Calculated properties

[DFT (PBEsol)] ordered Li2Se0.5S0.5 (R-3m, no. 166), 1/1 SL: electron effective mass m* = 0.38 m0
[DFT (PBE)] ZnO, +1% biaxial strain parallel to (0001): electron effective mass m* = 0.13 m0; vs measured: unstrained ZnO (wurtzite, P63mc): electron mass = 0.24 m_e
[DFT (PBEsol)] K2SnO3 (Pnma, no. 62): electron effective mass m* = 0.41 m0
[DFT (PBEsol)] wurtzite GeC: electron effective mass m* = 0.33 m0
[r2SCAN+rVV10] NaTlO2 (R-3m, no. 166): electron effective mass m* = 0.25 m0
[GLLB-SC] zincblende CdS (F-43m, no. 216), +1.2% biaxial strain parallel to (001): electron effective mass m* = 0.17 m0; vs measured: unstrained CdS (wurtzite, P63mc): electron mass = 0.208 m_e
[DFT (PBE)] CsPbBr3 (Amm2): electron effective mass m* = 0.23 m0
[BLYP] BaAlGeH (P3m1, no. 156), +1% biaxial strain parallel to (0001) (remark: doubtful): electron effective mass m* = 0.33 m0
[rSCAN] ordered Ga0.5Al0.5Sb (P-4m2, no. 115), +2.4% (001) biaxial strain, out-of-plane dimension fixed (remark: doubtful): electron effective mass m* = 0.04 m0
[r2SCAN+rVV10, without spin-orbit coupling] MgGe2As2S2 (P-3m1, no. 164): electron effective mass m* = 0.32 m0
[DFT (PBEsol)] CdTe, uniaxially strained by -3% along [001]: electron effective mass m* = 0.05 m0; vs measured: unstrained CdTe (zincblende, F-43m): electron mass = 0.1 m_e (300 K)
[r2SCAN meta-GGA] TlAlO2 (R32, no. 155): electron effective mass m* = 0.61 m0
[DFT-LDA] B3Sb2As (Imm2, no. 44): electron effective mass m* = 0.30 m0
[DFT-LDA] Ge3Si3N8 (Pm), +1.6% biaxial strain in the (010) plane: electron effective mass m* = 0.42 m0
[DFT-LDA] wurtzite MgS: electron effective mass m* = 0.24 m0
[r2SCAN+rVV10] CdZrO3 (R3c, no. 161): electron effective mass m* = 0.43 m0
[r2SCAN meta-GGA] Zn3WO6 (R3): electron effective mass m* = 1.10 m0
[WC] CsAu (Pm-3m, no. 221), +2.4% biaxial strain parallel to (110) (remark: doubtful): electron effective mass m* = 0.22 m0
[vdW-DF-cx] SnO2 (I4/m, no. 87), +1.6% strain along [001], no Poisson relaxation: electron effective mass m* = 0.28 m0; vs measured: unstrained SnO2 (P42/mnm): electron mass = 0.3 m_e (density-of-states)
[DFT (PBE)] Ga4PAs3 (R3m), -4.5% uniaxial strain along [0001]: electron effective mass m* = 0.13 m0; vs measured: GaP0.25As0.75 (alloy, F-43m): electron mass = 0.15 m_e (5.7e+18 carriers per cm³, 300 K, n-type, reflectivity and Faraday rotation)
[PW91] SrGaSiH (P3m1): electron effective mass m* = 0.25 m0
[DFT (PBE)] K4Cl2IBr (P2/c, no. 13), 2/2 SL: electron effective mass m* = 0.41 m0
[SCAN] T2-MgAl2C2, +1.6% biaxial strain parallel to (11-20): electron effective mass m* = 0.36 m0
[DFT (PBE)] ZnSe, uniaxially strained by +1% along [001]: electron effective mass m* = 0.08 m0; vs measured: unstrained ZnSe (zincblende, F-43m): electron mass = 0.17 m_e (300 K, density-of-states)